| compound | symmetry | functional | dense-line contrast of the mask [%] | reticle-induced offset in best focus between two pitches [nm] |
|---|---|---|---|---|
| Co$_{2}$AlSi$_{2}$ | P-3m1 | Meep, on r2SCAN | 95.4 | 5.1 |